Simulation summary

- ZrAgIn (space group F-43m): DFT-r2SCAN ΔE<sub>f</sub> -0.2 eV atom⁻¹
- Y<sub>2</sub>SCl<sub>4</sub> (space group C2/c): DFT-r2SCAN ΔE<sub>f</sub> -2.6 eV atom⁻¹
- Sc3AsSe (space group P21/m): DFT-r2SCAN ΔE<sub>f</sub> -1.3 eV atom⁻¹
- KV<sub>2</sub>IO<sub>8</sub> (space group C2/m): DFT-r2SCAN ΔE<sub>f</sub> -1.8 eV atom⁻¹